Computed values

Crystal	Symmetry	System	Functional	FWHM of the defect emission band at 300 K [eV]	Huang-Rhys factor of the defect
Li2TaNbO6	R3, no. 146	Ti substitutional on Ta	the study of a defect (r2SCAN, along one configuration coordinate)	0.71	21.0
24R-silicon carbide	R3m, no. 160	Cd substitutional on Si	the study of a defect (r2SCAN, along one configuration coordinate)	0.33	2.3